Computed values

| crystal | symmetry | functional | result |
|---|---|---|---|
| Hf2NbCo2 | Immm | r²SCAN | unit cell volume 164.3 Å³; number of atoms in the cell 10 |
| 2H-SiGe | - | DFT-LDA | cell volume V 82.28 Å³; number of atoms in the cell 4; volume per atom 20.57 Å³ |
| InAlO3 | C2/m | DFT-LDA | unit cell volume (20 atoms) 213.0 Å³; volume per atom 10.65 Å³ |
| Cs₄K₂Ti₂O₇ | P2₁/c | r²SCAN | unit cell volume (30 atoms) 670.5 Å³ |
| CaZn₃O₄ | P4̄3m | rigid-ion Morse (force field) | unit cell volume 105.0 Å³; number of atoms in the cell 8 |
| K3ScH4F2 | P-1 | PET-MAD-S 1.6 (machine-learned potential) | cell volume (Z = 1) 176.0 Å³; volume per atom 17.60 Å³ |
| Be₂GeSiAs₄ | I4̄ | HSE | volume of the conventional unit cell 308.3 Å³; number of formula units Z 2 |
| SnBiSbTe₄ | R3m | DFT-LDA | unit cell volume (hexagonal axes, 21 atoms) 650.9 Å³; volume per atom 30.99 Å³ |
| SrBi₂Sc₂O₇ | R32 | MS-PBEl | cell volume V (hexagonal axes) 718.9 Å³; number of atoms in the cell 36 |
| TiCl₂Br₂ | Cmmm | PBE+D3(BJ) | cell volume 352.9 Å³; number of atoms in the cell 10; volume per atom 35.29 Å³ |
| SrRu₂Ge₂ | I4/mmm | AM05 | unit cell volume (Z = 2) 188.2 Å³ |
| Pd₂GeSi | Pmn2₁ | GGA-PBE | unit-cell volume 126.5 Å³; number of formula units Z 2 |